orthorhombic CaZrO3 (space group Pnma) by DFT-r2SCAN → κL along the highest-κ direction at 300 K (r2SCAN, BTE) 4.58 W/(m K)
LiHo3Ge2O8F2 (space group No. 15) by DFT-r2SCAN → κL along the highest-κ direction at 300 K (r2SCAN, BTE) 2.87 W/(m K)
Sc2Ni2SnTe (space group No. 115), temperature: 300 by r2SCAN+rVV10 → κL along the highest-κ direction at 300 K (r2SCAN, BTE) 11.65 W/(m K), isotropic average of the lattice thermal conductivity tensor at 300 K without isotopic disorder (phonon Boltzmann equation, r2SCAN meta-GGA) 12.09 W/(m K), τ_4ph⁻¹/τ_tot⁻¹ for heat-carrying modes (r2SCAN-BTE, T = 300 K) 4.3 %, thermal-conductivity-weighted median phonon mean free path at 300 K from r2SCAN BTE calculations 44.3 nm, lattice thermal conductivity κa at 300 K from r2SCAN BTE calculations 11.45 W/(m K), κ_lat,b (300 K, BTE, r2SCAN) 11.45 W/(m K)
CuAsTe2 (space group No. 62), temperature: 300 by r2SCAN+rVV10 → κL along the highest-κ direction at 300 K (r2SCAN, BTE) 1.92 W/(m K), isotropic average of the lattice thermal conductivity tensor at 300 K without isotopic disorder (phonon Boltzmann equation, r2SCAN meta-GGA) 1.27 W/(m K), τ_4ph⁻¹/τ_tot⁻¹ for heat-carrying modes (r2SCAN-BTE, T = 300 K) 16.5 %, thermal-conductivity-weighted median phonon mean free path at 300 K from r2SCAN BTE calculations 11.2 nm
AgMg2AlTe4 (space group No. 121) by DFT-r2SCAN → κL along the highest-κ direction at 300 K (r2SCAN, BTE) 2.92 W/(m K)
Zn4Se3S (space group No. 121), temperature: 300 by r2SCAN+rVV10 → κL along the highest-κ direction at 300 K (r2SCAN, BTE) 17.55 W/(m K), isotropic average of the lattice thermal conductivity tensor at 300 K without isotopic disorder (phonon Boltzmann equation, r2SCAN meta-GGA) 17.80 W/(m K), τ_4ph⁻¹/τ_tot⁻¹ for heat-carrying modes (r2SCAN-BTE, T = 300 K) 15.0 %, thermal-conductivity-weighted median phonon mean free path at 300 K from r2SCAN BTE calculations 290.4 nm, lattice thermal conductivity κa at 300 K from r2SCAN BTE calculations 16.86 W/(m K), κ_lat,b (300 K, BTE, r2SCAN) 16.86 W/(m K)
Cu2MgGeO4 (space group No. 10), temperature: 300 by DFT-r2SCAN → κL along the highest-κ direction at 300 K (r2SCAN, BTE) 39.27 W/(m K), isotropic average of the lattice thermal conductivity tensor at 300 K without isotopic disorder (phonon Boltzmann equation, r2SCAN meta-GGA) 24.45 W/(m K), τ_4ph⁻¹/τ_tot⁻¹ for heat-carrying modes (r2SCAN-BTE, T = 300 K) 13.7 %, thermal-conductivity-weighted median phonon mean free path at 300 K from r2SCAN BTE calculations 97.2 nm, lattice thermal conductivity κa at 300 K from r2SCAN BTE calculations 13.84 W/(m K), κ_lat,b (300 K, BTE, r2SCAN) 18.25 W/(m K)
Ruddlesden–Popper Sr3Zr2O7 (space group No. 36) by DFT-r2SCAN → κL along the highest-κ direction at 300 K (r2SCAN, BTE) 2.41 W/(m K)
Ca2ZrTiGe2O10 (space group No. 2) by DFT-r2SCAN → κL along the highest-κ direction at 300 K (r2SCAN, BTE) 3.85 W/(m K)
Zn2Al2S5 (space group C2), temperature: 300, grain: 20 by DFT-r2SCAN → κL along the highest-κ direction at 300 K (r2SCAN, BTE) 10.43 W/(m K), isotropic average of the lattice thermal conductivity tensor at 300 K without isotopic disorder (phonon Boltzmann equation, r2SCAN meta-GGA) 9.18 W/(m K), τ_4ph⁻¹/τ_tot⁻¹ for heat-carrying modes (r2SCAN-BTE, T = 300 K) 6.2 %, thermal-conductivity-weighted median phonon mean free path at 300 K from r2SCAN BTE calculations 216.0 nm, lattice thermal conductivity κa at 300 K from r2SCAN BTE calculations 10.40 W/(m K), κ_lat,b (300 K, BTE, r2SCAN) 8.40 W/(m K)
2H-CuAlO2, temperature: 300 by DFT-r2SCAN → κL along the highest-κ direction at 300 K (r2SCAN, BTE) 81.16 W/(m K), isotropic average of the lattice thermal conductivity tensor at 300 K without isotopic disorder (phonon Boltzmann equation, r2SCAN meta-GGA) 65.26 W/(m K), τ_4ph⁻¹/τ_tot⁻¹ for heat-carrying modes (r2SCAN-BTE, T = 300 K) 8.3 %, thermal-conductivity-weighted median phonon mean free path at 300 K from r2SCAN BTE calculations 74.0 nm, lattice thermal conductivity κa at 300 K from r2SCAN BTE calculations 55.78 W/(m K), κ_lat,b (300 K, BTE, r2SCAN) 55.78 W/(m K) [experiment: CuAlO2 (delafossite, R-3m): thermal conductivity 3.5 W/(m K) (298 K)]
MgZnSe2 (space group No. 115) by r2SCAN+rVV10 → κL along the highest-κ direction at 300 K (r2SCAN, BTE) 15.90 W/(m K)
BiScSe3 (space group No. 11) by r2SCAN+rVV10 → κL along the highest-κ direction at 300 K (r2SCAN, BTE) 2.86 W/(m K)
CaNiCo2O6 (space group No. 12), temperature: 300 by r2SCAN+rVV10 → κL along the highest-κ direction at 300 K (r2SCAN, BTE) 44.55 W/(m K), isotropic average of the lattice thermal conductivity tensor at 300 K without isotopic disorder (phonon Boltzmann equation, r2SCAN meta-GGA) 31.62 W/(m K), τ_4ph⁻¹/τ_tot⁻¹ for heat-carrying modes (r2SCAN-BTE, T = 300 K) 4.7 %, thermal-conductivity-weighted median phonon mean free path at 300 K from r2SCAN BTE calculations 38.2 nm, lattice thermal conductivity κa at 300 K from r2SCAN BTE calculations 44.55 W/(m K), κ_lat,b (300 K, BTE, r2SCAN) 39.70 W/(m K)
AgZn2InS4 (space group I-42m) by DFT-r2SCAN → κL along the highest-κ direction at 300 K (r2SCAN, BTE) 3.96 W/(m K)
Sn2TeSe (space group No. 26), temperature: 300 by r2SCAN+rVV10 → κL along the highest-κ direction at 300 K (r2SCAN, BTE) 1.77 W/(m K), isotropic average of the lattice thermal conductivity tensor at 300 K without isotopic disorder (phonon Boltzmann equation, r2SCAN meta-GGA) 1.14 W/(m K), τ_4ph⁻¹/τ_tot⁻¹ for heat-carrying modes (r2SCAN-BTE, T = 300 K) 17.6 %, thermal-conductivity-weighted median phonon mean free path at 300 K from r2SCAN BTE calculations 9.8 nm, lattice thermal conductivity κa at 300 K from r2SCAN BTE calculations 1.77 W/(m K), κ_lat,b (300 K, BTE, r2SCAN) 0.92 W/(m K)
Mg2Zn3Se5 (space group No. 5), temperature: 300, grain: 20 by DFT-r2SCAN → κL along the highest-κ direction at 300 K (r2SCAN, BTE) 13.52 W/(m K), isotropic average of the lattice thermal conductivity tensor at 300 K without isotopic disorder (phonon Boltzmann equation, r2SCAN meta-GGA) 12.70 W/(m K), τ_4ph⁻¹/τ_tot⁻¹ for heat-carrying modes (r2SCAN-BTE, T = 300 K) 13.2 %, thermal-conductivity-weighted median phonon mean free path at 300 K from r2SCAN BTE calculations 171.5 nm, lattice thermal conductivity κa at 300 K from r2SCAN BTE calculations 11.44 W/(m K), κ_lat,b (300 K, BTE, r2SCAN) 11.76 W/(m K)
MgCd3Te8 (space group No. 148), temperature: 300 by r2SCAN+rVV10 → κL along the highest-κ direction at 300 K (r2SCAN, BTE) 0.91 W/(m K), isotropic average of the lattice thermal conductivity tensor at 300 K without isotopic disorder (phonon Boltzmann equation, r2SCAN meta-GGA) 0.89 W/(m K), τ_4ph⁻¹/τ_tot⁻¹ for heat-carrying modes (r2SCAN-BTE, T = 300 K) 10.0 %, thermal-conductivity-weighted median phonon mean free path at 300 K from r2SCAN BTE calculations 24.7 nm, lattice thermal conductivity κa at 300 K from r2SCAN BTE calculations 0.91 W/(m K), κ_lat,b (300 K, BTE, r2SCAN) 0.91 W/(m K)
ScAl3N4 (space group No. 38) by DFT-r2SCAN → κL along the highest-κ direction at 300 K (r2SCAN, BTE) 117.52 W/(m K)
Ga3AsS3 (space group No. 8), temperature: 300 by r2SCAN+rVV10 → κL along the highest-κ direction at 300 K (r2SCAN, BTE) 14.08 W/(m K), isotropic average of the lattice thermal conductivity tensor at 300 K without isotopic disorder (phonon Boltzmann equation, r2SCAN meta-GGA) 13.15 W/(m K), τ_4ph⁻¹/τ_tot⁻¹ for heat-carrying modes (r2SCAN-BTE, T = 300 K) 5.5 %, thermal-conductivity-weighted median phonon mean free path at 300 K from r2SCAN BTE calculations 111.8 nm, lattice thermal conductivity κa at 300 K from r2SCAN BTE calculations 12.65 W/(m K), κ_lat,b (300 K, BTE, r2SCAN) 12.16 W/(m K)